Computed values

Na2Ba [P63/mmc] by r2SCAN meta-GGA => DOS within ~0.4 eV of EF 0.771 states/eV per atom
Nb2Pd3Se8 [Pbam], at 300 K by r2SCAN meta-GGA => median vg (heat carriers, lowest-κ direction) 1.2 km/s, median heat-carrier lifetime in the least thermally conductive direction 75 ps
K4NpPu3O8 [R-3m] by r2SCAN+U => electron occupation of the 3p subshell per potassium atom 5.9, occupied K 3p band center relative to the valence band maximum -15.35 eV, electron occupation of the 6d subshell per neptunium atom 1.3, occupied Np 6d band center relative to the valence band maximum -4.66 eV, electron occupation of the 5f subshell per neptunium atom 4.2, occupied Np 5f band center relative to the valence band maximum -0.58 eV
ZnSn₀.₂₅Si₀.₇₅As₂ [I4̄2d, No. 122], disordered solid solution by r2SCAN+rVV10 => mixing enthalpy ΔH_mix 9.5 meV atom⁻¹, regular-solution coefficient of the mixing energy 0.203 eV per shared site, density 4.99 g/cm3, excess volume relative to Vegard's law 0.0 %
C₃H₁₂GaP [P2₁/m, No. 11] by r2SCAN+rVV10 shifted to the HSE06 gap => long-wavelength refractive index 1.68, ion-clamped dielectric constant 2.81, real refractive index (589 nm) 1.70, zero-frequency electronic birefringence Δn(0) 0.040, 589 nm birefringence 0.046, νd 38
Rb₃LaSb₂O₈ [P3̄m1, No. 164] by HSE06 hybrid DFT => calculated smallest direct gap 4.67 eV, bandgap calculated with spin–orbit coupling (SOC) 4.64 eV, calculated direct band gap with SOC 4.64 eV
ordered W₀.₅Mo₀.₅Te₁.₅Se₀.₅ [P3m1, No. 156], at 300 kelvin by r2SCAN+rVV10 => lattice contribution to the thermal conductivity parallel to a 31 W/m·K, lattice thermal conductivity κl in the b direction 31 W/m·K, lattice part of the thermal conductivity along c 1.1 W/m·K
ordered In₀.₂₅Al₀.₇₅P₀.₅Sb₀.₅ [Cm, No. 8] by r2SCAN meta-GGA => wavenumber of the lowest-lying optical phonon at the Brillouin zone centre (negative if imaginary) 55.95 cm⁻¹
InAgAs₂ [P2/m, No. 10] by PET-OMat-S (machine-learned potential) => wavenumber of the lowest-lying optical phonon at the Brillouin zone centre (negative if imaginary) 59.33 cm⁻¹
GaSe₂ [P1, No. 1] by HSE06 + spin-orbit coupling => thermopower S (undoped, T = 900 K) -634 μV/K
Mn₃Al₂Si₃ [P1̄, No. 2] by r2SCAN meta-GGA => mean Bader basin volume V_Bader of Mn 14.0 Å^3, mean Bader basin volume V_Bader of Al 6.9 Å^3, mean Bader basin volume V_Bader of Si 15.3 Å^3
KTaS₅ [P2₁/c, No. 14], sulfur vacancy, Wyckoff site 4e at 0.2, 0.22, 0.81, growth conditions giving the lowest defect formation energy by r2SCAN with HSE06 band edges (remark: further charges may be stable) => formation energy ΔEf with the Fermi level at the center of the bandgap 0.35 eV
CuMn2(AsO4)2 [P-1] by r2SCAN+U shifted to the HSE06 gap => refractive index at 28° from [001] at a wavelength of 589 nm 1.81, RI at 589 nm (vibration direction 10° from b) 1.96, refractive index at 589 nm in a direction 41° from the a axis 2.06
α-quartz SiO2 [P3221], Ge on Si's site next to Ge on Si's site by HSE06 hybrid DFT (remark: Ge_Si–Ge_Si(-2) has rearranged away from the named sites; some electrons of Ge_Si–Ge_Si(-2) may be the host's own; the host may rearrange around Ge_Si–Ge_Si(-2)) => metastable trap level Et − Ev (-/2-) 7.00 eV, metastable trap depth Ec − Et (-/2-) 0.78 eV
Fe₄Co₃PtNi₂ [P4mm, No. 99], (110) facet, 8.0 Å slab by SOGGA => magnetic moment per atom 1.8 Bohr magnetons per atom
Ga₂AlN₃ [Imm2, No. 44] by r2SCAN meta-GGA => na 2.238, refractive index for polarisation parallel to the b-axis 2.238, refractive index for light polarized along the c axis 2.235
3C-SiC [F-43m], Al on Si's site next to C on Si's site by r2SCAN meta-GGA => pair binding energy (Al(Si)⁻ + C(Si)⁰ → (Al(Si)-C(Si))⁻, positive means attraction) -0.01 eV
zirconium disulfide (ZrS₂) [P6₃mc, No. 186], ε = +3% along [112̄0], all other strain components zero by r2SCAN+D3(BJ) => wavenumber of the lowest-lying optical phonon at the Brillouin zone centre (negative if imaginary) 21.78 cm⁻¹
Ag₃AuO₆ [P1, No. 1] by DFT (PBEsol) => orientationally averaged effective hole mass (harmonic average) 2.586 m₀
Sc₄Pd₃Cu [P4/mmm, No. 123], (001) facet, top layer Pd, then Sc and Cu by r2SCAN meta-GGA => work function φ 4.3 eV
BaMg₂InGa [I4mm, No. 107], (001) facet, top layer Ba, then Ga by r2SCAN meta-GGA => work function φ 2.0 eV
IrSbSe [P2₁/c, No. 14] by r2SCAN meta-GGA => B/G 1.71, vl 4.83 km/s, S-wave velocity VS 2.77 km/s, average sound speed v_avg 3.07 km/s, Debye temperature (ΘD) 332 K, glass limit of κ_lat 0.76 W/m·K
Fe2P-type Pd₂Ge by r2SCAN meta-GGA => ħω_p,a 4.5 eV, plasma energy along the c axis 5.5 eV
MnFe₈ [I4/mmm, No. 139] by r2SCAN meta-GGA => magnetization 1.84 T, spin polarisation at the Fermi level -54 %